* Ga9Pd3Yb2 in C2/c: r2SCAN meta-GGA unscreened Drude plasma energy 2.83 eV, lowest bare plasma energy over all polarisations 2.64 eV, lowest plasmon energy 14.59 eV, solar-weighted absorptance of an optically thick sample 38 %, luminous transmittance of a 10 nm thick film 12 %, hyperbolic bandwidth 0.00 eV
* GaP, Zr migration by the interstitial mechanism, zinc-blende, charge +1, unpaired electrons: 3: RPA+ on HSE06's orbitals (remark: If the spin changes on the way, to 1 unpaired electrons, the barrier in r2SCAN could be as low as 1.49 eV; If the spin changes on the way, to 1 unpaired electrons, the barrier in HSE06 could be as low as 1.59 eV) E_mig for diffusion in three dimensions 2.45 eV
* Cd3Mg2Se2Te3 in Imm2, under 2 GPa: DFT (PBEsol) frequency of the lowest Γ-point optical mode (negative values denote imaginary frequencies) 26.06 cm-1
* Ga4CaBaO8 in Imm2, holes: r²SCAN + SOC peak τ-scaled power factor σS²/τ at room temperature 9.3 ×10¹⁰ W/(m K² s), peak τ-scaled power factor σS²/τ at 600 K 15 ×10¹⁰ W/(m K² s), peak τ-scaled power factor σS²/τ at 900 K 16 ×10¹⁰ W/(m K² s)
* Hg3GeO4 in P1: optPBE-vdW frequency of the lowest Γ-point optical mode (negative values denote imaginary frequencies) 40.61 cm-1
* Cd2Mg4Te3S3 in P1: DFT (PBEsol) electron band mass 0.18 m_0
* ZrBa2OSe3 in Immm: HSE06 hybrid DFT calculated smallest direct gap 1.71 eV, calculated band gap with SOC 1.66 eV
* SiBAlGeOx glass (Si:B:Al:Ge = 47:29:16:8): r²SCAN+rVV10 (remark: a learned potential made the glass) harmonic cV at 500 K 0.975 J g⁻¹ K⁻¹, harmonic cV at 600 K 1.04 J g⁻¹ K⁻¹
* Co2NbTiSi4 in P-4m2: DFT (PBEsol) volume per atom 13 A^3/atom
* Al5P2As3 in R3m: GFN1-xTB (tight binding) volume per atom 21 A^3/atom
* HfSeS in P3m1: r²SCAN+rVV10 (remark: without LO-TO splitting) maximum zone-center phonon frequency (no LO-TO splitting) 306 cm-1
* Mn3YBa2O7 in Pmmm: r²SCAN+U incompressibility 121 GPa
* FrCs2I3F6 in C2/m: r²SCAN+D4 (remark: doubtful: it includes the strain energy of another functional's geometry) formation energy from the elements -2.1 eV/atom
* GaV2O5 in C2/c: r²SCAN+U root-mean-square displacement of Ga along one axis at 0 K 0.036 Å, root-mean-square displacement of V along one axis at 0 K 0.041 Å, root-mean-square displacement of O along one axis at 0 K 0.058 Å
* Ti8ON3 in C2/m: r2SCAN meta-GGA elastic tensor component C46 -55.6 GPa
* Mo8W2Ta in C2/m: r2SCAN meta-GGA Ta 5d orbital occupancy per atom 3.9, EF-referenced center of mass of the occupied Ta 5d partial DOS -2.70 eV, W 5d orbital occupancy per atom 4.8, EF-referenced center of mass of the occupied W 5d partial DOS -3.01 eV, Mo 4d orbital occupancy per atom 5.2, EF-referenced center of mass of the occupied Mo 4d partial DOS -2.88 eV
* Sn2V6YGe4 in P6/mmm: r2SCAN meta-GGA maximum ρλ over the transport axes 39.2 ×10⁻¹⁶ Ω m²
* MgErNaCl6 in P-31c: r²SCAN+rVV10 shifted to the HSE06 gap (remark: 4f levels left out) optical absorption edge at 1 μm⁻¹ (direct transitions only) 6.76 eV, calculated absorption edge offset above Eg 0.13 eV, optical absorption edge at 10 μm⁻¹ (direct transitions only) 6.98 eV, direct absorption coefficient at 589 nm 0.00 per μm, ideal solar cell efficiency η (thickness L = 0.5 μm, direct absorption) 0.0 %
* AlB3N4 in P-4m2, +2.4% biaxial strain in the (001) plane: HSE06 hybrid DFT calculated band gap Eg 4.6 eV
* GaCoNiO4 in P4122: r²SCAN+U shifted to the HSE06 gap optical absorption edge at 1 μm⁻¹ (direct transitions only) 3.54 eV, calculated absorption edge offset above Eg 0.16 eV, optical absorption edge at 10 μm⁻¹ (direct transitions only) 3.96 eV, direct absorption coefficient at 589 nm 0.00 per μm, ideal solar cell efficiency η (thickness L = 0.5 μm, direct absorption) 1.0 %
* Al3AuFe3Cs4H18 in P2/m: r²SCAN+rVV10 volume per atom 16 A^3/atom
* RuMgSc in Cmcm: r2SCAN meta-GGA 3d-projected local density of states at the Fermi level per eV per scandium atom 0.39, 4d-projected local density of states at the Fermi level per eV per ruthenium atom 0.36
* orthorhombic NdRhO3(001) on a cubic Si(100) substrate, lattice match 2: r²SCAN+rVV10 with HSE06 band edges (remark: 4f levels left out) valence band offset of NdRhO3 with respect to Si -0.912 eV, conduction band offset of NdRhO3 with respect to Si 0.235 eV
* RhBiS in P213: r²SCAN+rVV10 incompressibility 125 GPa